Calculated properties

| Compound | Space group | Method | Result |
|---|---|---|---|
| CuTi$_2$H$_2$ | I4/mmm | r2SCAN | energy above hull 53 meV/atom; cohesive energy 3.92 eV/atom; states at Fermi level 0.48 per eV per atom; unenhanced Sommerfeld coefficient 5.70 mJ/(mol K²); density 5.36 g/cm³ |
| MgLaCa$_2$N | P4/mmm | r2SCAN+rVV10 | energy above hull 71 meV/atom; cohesive energy 3.66 eV/atom; states at Fermi level 0.44 per eV per atom; unenhanced Sommerfeld coefficient 5.15 mJ/(mol K²); density 3.29 g/cm³ |
| Ca3Cu2Ga7 | R-3m | r2SCAN | energy above hull 65 meV/atom; cohesive energy 3.24 eV/atom; states at Fermi level 0.33 per eV per atom; unenhanced Sommerfeld coefficient 9.4 mJ/(mol K²); density 5.52 g/cm³ |
| Rb3Ag2Br7 | I4/mmm | r2SCAN+rVV10 | energy above hull 1 meV/atom; cohesive energy 2.80 eV/atom; states at Fermi level 0.18 per eV per atom; unenhanced Sommerfeld coefficient 4.9 mJ/(mol K²); density 4.43 g/cm³ |
| AlZn$_4$Ca$_5$ | P4/mmm | r2SCAN | energy above hull 41 meV/atom; cohesive energy 2.21 eV/atom; states at Fermi level 0.58 per eV per atom; unenhanced Sommerfeld coefficient 13.6 mJ/(mol K²); density 3.29 g/cm³ |
| ZnRhCoNb | F-43m | r2SCAN | energy above hull 25 meV/atom; cohesive energy 4.88 eV/atom; states at Fermi level 0.41 per eV per atom; unenhanced Sommerfeld coefficient 3.88 mJ/(mol K²); density 9.53 g/cm³ |
| Rh$_{12}$Sr$_2$As$_7$ | P-6 | r2SCAN | energy above hull 6 meV/atom; cohesive energy 4.92 eV/atom; states at Fermi level 0.60 per eV per atom; unenhanced Sommerfeld coefficient 29.8 mJ/(mol K²); density 9.51 g/cm³ |
| TiNiCu | Pnma | r2SCAN | energy above hull 0.0 meV/atom; cohesive energy 4.72 eV/atom; states at Fermi level 0.40 per eV per atom; unenhanced Sommerfeld coefficient 2.82 mJ/(mol K²); density 7.46 g/cm³ |
| ScPt2Zn | I4/mmm | r2SCAN | energy above hull 0.0 meV/atom; cohesive energy 5.26 eV/atom; states at Fermi level 0.27 per eV per atom; unenhanced Sommerfeld coefficient 2.52 mJ/(mol K²); density 13.29 g/cm³; formation energy with spin-orbit coupling -1.020 eV/atom |
| Rh$_3$Co$_2$Ca$_2$B$_4$ | Fmmm | r2SCAN | energy above hull 33 meV/atom; cohesive energy 5.49 eV/atom; states at Fermi level 0.38 per eV per atom; unenhanced Sommerfeld coefficient 9.9 mJ/(mol K²); density 6.59 g/cm³ |
| InScO | R-3m | r2SCAN | energy above hull 102 meV/atom; cohesive energy 5.31 eV/atom; states at Fermi level 0.44 per eV per atom; unenhanced Sommerfeld coefficient 3.09 mJ/(mol K²); density 5.52 g/cm³ |
| Fe3NiPt4 | Pmma | r2SCAN | energy above hull 25 meV/atom; cohesive energy 5.47 eV/atom; states at Fermi level 0.46 per eV per atom; unenhanced Sommerfeld coefficient 8.72 mJ/(mol K²); density 15.24 g/cm³; formation energy with spin-orbit coupling -0.285 eV/atom |